formula & space group & system & method & remark & result \\
\hline
alpha-OPb & P4/nmm, No. 129 & - & optB88-vdW & - & lowest zone-center optical phonon frequency (negative if imaginary) 81.79 cm^-1 \\
CoCr2SeS3 & Imm2 & at 300 K & DFT (r2SCAN) & - & phonon frequency below which 50% of the heat is carried 55 cm^-1; phonon frequency below which 90% of the heat is carried 107 cm^-1 \\
Ti5Si3 on a GaAs (110) substrate & - & - & DFT (r2SCAN) & - & energy per unit interface area 0.84 J m⁻² \\
marcasite-type RuSb2 & - & (110) facet, Sb-terminated, with Sb and 2 Ru beneath, from the bulk band edges & hybrid DFT (HSE06) & - & surface electron affinity 4.38 eV \\
AsBaCaMgSb & Cmc2_1, No. 36 & - & r²SCAN and r²SCAN+rVV10 & - & static εr 16.6 \\
LaPd2As2 & I4/mmm & - & DFT (r2SCAN) & - & average phonon frequency of the La atoms 95 cm^-1; average phonon frequency of the Pd atoms 87 cm^-1; average phonon frequency of the As atoms 156 cm^-1 \\
amorphous Ta0.9Hf0.1O2.45/Ge stack & - & - & r²SCAN with hybrid band edges & a learned potential made the glass; this method failed its lab check & CBO (Ta0.9Hf0.1O2.45 − Ge) 1.571 eV; VBO (Ge − Ta0.9Hf0.1O2.45) 3.436 eV \\
CuMg4Sc5 & P4/mmm, No. 123 & - & DFT (r2SCAN) & - & L* (CIELAB colour) 78; CIELAB a* (+ red, − green) 0.00; b* 0.00; C* value in CIELAB color space 0.00 \\
IrLaPtSn2 & P4/nmm, No. 129 & - & DFT (r2SCAN) & - & per-atom electron population of the occupied Pt(5d) states 9.1; occupied Pt 5d band center relative to the Fermi level -3.31 eV; per-atom electron population of the occupied Sn(5s) states 1.3; occupied Sn 5s band center relative to the Fermi level -7.95 eV; per-atom electron population of the occupied Sn(5p) states 2.6; occupied Sn 5p band center relative to the Fermi level -3.36 eV \\
Br6MnNi2 & C2/m, No. 12 & - & r²SCAN+U+rVV10 & - & formation energy -0.85 eV per atom \\
O6SbSr2Y & P2_1/c, No. 14 & - & hybrid DFT (HSE06) & - & calculated Eg^dir 5.92 eV; mass per unit volume 5.73 g/cm3; energy above the convex hull of competing phases -63 meV/atom \\
ZrTiNbN3 & Imm2 & - & DFT-PBEsol & without LO-TO splitting & highest-frequency Γ mode without LO–TO splitting 581 cm^-1 \\
C2H10AlB5N2O10 & Pc, No. 7 & (100) facet, O-terminated, with BO beneath, from the bulk band edges & hybrid DFT (HSE06) & - & valence band maximum below the vacuum level 9.56 eV \\
Li2O4PTl & I-42m, No. 121 & - & DFT (r2SCAN) & - & conduction-band effective mass 0.72 m₀ \\
NaRbSe & P4/nmm, No. 129 & - & TASK & - & calculated band gap 4.61 eV \\
Ga2MnO8Pu & Cmmm, No. 65 & - & r²SCAN shifted to the HSE06 gap & - & calculated absorption onset energy minus bandgap 0.24 eV; lowest photon energy with direct absorption coefficient α_dir ≥ 10 μm⁻¹ 2.97 eV; direct contribution to the absorption coefficient at 589 nm 0.91 per μm; photovoltaic efficiency limit of a 0.5 μm film from direct optical transitions 17.0 % \\